First-principles data

Within B1WC, As2CsKZn2 in P-3m1 is found to have a calculated smallest direct gap of 1.286 eV. Within PET-OMAD-S (machine-learned potential), Cu3Ir2Ru3 in P-3m1 (SL with (m, n) = (2, 2)) is found to have an energy of formation of 0.11 eV/atom. N substituting for O in GaInO4Zn in Cmcm (8g site at (0.24, 0.51, 0.25), under growth conditions most favorable to the defect) was studied in r2SCAN with HSE06 band edges, where its formation energy with Fermi level in mid gap equals 2.90 eV. LuAlSi in Cmcm was studied in DFT (r2SCAN), where its superconducting temperature at other mu star (0.10) equals 0.00 K and its superconducting temperature at other mu star (0.16) equals 0.00 K. SeTa2Te2 in C2/m was studied in r2SCAN+rVV10, where its nearest neighbours (Ta–Se) equals 2.70 Å and its nearest neighbours (Ta–Te) equals 2.80 Å. Mg substituting for In in F6InY in Fm-3m was studied in DD-RSH-CAM (remark: further charges may be stable), where its transition level above valence band (0/-1) equals 5.02 eV and its transition level below conduction band (0/-1) equals 8.26 eV. orthorhombic AgGaS2 was studied in DFT (r2SCAN), where its elastic constant (C11) equals 90.4 GPa, its elastic constant (C12) equals 54.6 GPa, its elastic constant (C13) equals 48.4 GPa, its elastic constant (C22) equals 96.4 GPa, its elastic constant (C23) equals 50.9 GPa and its elastic constant (C33) equals 117 GPa. LaMg7 in P-6m2 was studied in DFT (r2SCAN), where its resistivity times mean free path along worst axis equals 21.7 ×10⁻¹⁶ Ω m². Within DFT (r2SCAN), Ga12IrY4 in Im-3m is found to have an elastic constant (C11) of 172 GPa, an elastic constant (C12) of 50.3 GPa and an elastic constant (C44) of 59.7 GPa. Within DFT (r2SCAN), Ca2Cu3Si in P6_3/mmc is found to have a mean interband ε2 from 800 to 2500 nm of 32. Within DFT (r2SCAN), Pb3Sb4O9 in R3 is found to have a volume of 21.0 Å³/atom. Rh2S3 (100) [Pbcn] covered by Mo3B2 (100) [P4/mbm] was studied in r2SCAN+rVV10, where its shortest distance across equals 1.97 Å and its interface dipole equals -0.45 eV. Within LDA against the same mixture relaxed again, MoB2O6 in P1 (compare: mixture) is found to have an energy in LDA above the mixture of its competing phases of 59 meV per atom. Au2Pb on AlGaN2 (0001) was studied in DFT (r2SCAN), where its interface energy equals 1.13 J/m². Within MACE-MPA-0 (machine-learned potential), Mg5Y3 in I4/mmm is found to have a bulk modulus of 42 GPa. O7Se2VZn in P2_1/c was studied in r2SCAN+U, where its mean electron mass equals 2.80 m_e. Within r2SCAN+rVV10 with HSE06 band edges, Y substituting for Th in β-Cl4Th (remark: further charges may be stable) is found to have an emission width at 300 K (electron capture at charge 0) of 0.71 eV. amorphous Fe79B12Si9 was studied in DFT (r2SCAN) (remark: a learned potential made the glass), where its density equals 7.15 g/cm³. Within DFT (r2SCAN), Ge4La2Pd3Ti in P-4m2 is found to have a width of hyperbolic range of 0.00 eV and a mean interband ε2 from 800 to 2500 nm of 28. Pt2SiY in Pnma was studied in DFT (r2SCAN), where its states at the Fermi level per eV per atom of its element (Y 4d) equals 0.49, its states at the Fermi level per eV per atom of its element (Pt 5d) equals 0.17 and its states at the Fermi level per eV per atom of its element (Si 3p) equals 0.28. IrNiPtRu in P4mm was studied in DFT (r2SCAN), where its nearest neighbours (Ni–Ir) equals 2.61 Å, its nearest neighbours (Ru–Ir) equals 2.63 Å and its nearest neighbours (Ni–Pt) equals 2.65 Å. Within DFT (r2SCAN), DyFe2SiC in Cmcm is found to have a shear modulus of 84.4 GPa, a Young's modulus of 212 GPa, a Poisson ratio of 0.26, a density of 7.73 g/cm³, a hydrostatic bulk modulus of 144 GPa and a universal anisotropy index of 0.54. InMgScSn in Pmmm was studied in DFT (r2SCAN), where its plasma frequency equals 5.56 eV, its rms Fermi velocity equals 7.50 ×10⁵ m/s, its resistivity times mean free path equals 12.6 ×10⁻¹⁶ Ω m², its lowest plasma frequency equals 5.42 eV, its highest plasma frequency equals 5.71 eV and its resistivity times mean free path along best axis equals 11.9 ×10⁻¹⁶ Ω m². In experiments on ClH4N (solid, Pm-3m), the bulk modulus is 18.2 GPa (single crystal, 300 K, from single-crystal elastic constants, cubic). CsCl-type ClH4N in P-43m was studied in revPBE+D3, where its bulk modulus equals 27 GPa. RbTlSnS3 in Cmcm was studied in r2SCAN+rVV10, where its distance to the next valence band equals 0.03 eV. Br3I4TeV3 in P1 was studied in r2SCAN+U+rVV10, where its energy above hull equals 141 meV/atom, its density equals 5.02 g/cm³ and its formation energy with spin-orbit coupling equals -0.678 eV/atom. Within DFT (r2SCAN), AlIn3Mg6 in P-3m1 is found to have a field gradient Vzz (Al) of -1.87 ×10²¹ V/m², a field gradient's asymmetry (Al) of 0.00, a quadrupole coupling size (Al) of 6.63 MHz and a highest NQR line (Al) of 1.99 MHz. Within DFT (r2SCAN), BaPt2SnSb in P21/m is found to have a states at the Fermi level per eV per atom of its element (Ba 5d) of 0.45, a states at the Fermi level per eV per atom of its element (Pt 5d) of 0.31, a states at the Fermi level per eV per atom of its element (Sn 5s) of 0.049, a states at the Fermi level per eV per atom of its element (Sn 5p) of 0.39, a states at the Fermi level per eV per atom of its element (Sb 5s) of 0.039 and a states at the Fermi level per eV per atom of its element (Sb 5p) of 0.52. Within DFT (r2SCAN), Mn8NbTa3 in P3m1 is found to have a volume of 14.4 Å³/atom. AsRh4Si3 in Pm was studied in DFT (r2SCAN), where its mean Bader basin volume (Rh) equals 16.5 Å³, its mean Bader basin volume (Si) equals 11.1 Å³ and its mean Bader basin volume (As) equals 14.7 Å³. CuPd5 in C2/m was studied in DFT (r2SCAN), where its electrons per atom (filled shells, Pd 4d) equals 9.3, its band centre from the Fermi level (filled shells, Pd 4d) equals -2.59 eV, its electrons per atom (filled shells, Cu 3d) equals 9.8 and its band centre from the Fermi level (filled shells, Cu 3d) equals -1.92 eV. Within r2SCAN with HSE06 band edges, the O vacancy in orthorhombic perovskite GaLaO3 (8d site (0.23, 0.54, 0.73), growth conditions most favorable to the defect) (remark: further charges may be stable) is found to have a formation energy with Fermi level in mid gap of 0.67 eV.